| Crystal | Symmetry | Method | Reflection dip wavelength λ_dip [nm] | R at the reflectance dip [%] |
|---|---|---|---|---|
| ordered Hf0.75Zr0.25Rh | #166 | r²SCAN | 440 | 33 |